DFT results

[r2SCAN+U and HSE06] CaMg6VO8 [P4/mmm, No. 123]: band center of the strongest IR absorption = 312 cm-1, integrated molar absorption coefficient of the strongest IR band = 4607 km/mol, total IR intensity = 9876 km/mol, frequency of the highest polar LO mode = 724 cm-1
[SevenNet-l3i5 (machine-learned potential)] Y2S2Se [Immm, No. 71]: lowest zone-center optical phonon frequency (negative if imaginary) = 56.15 cm-1